Calculated properties

According to r²SCAN+rVV10, NbVS6 (P-1) has a volume of 18.4 Å³ per atom.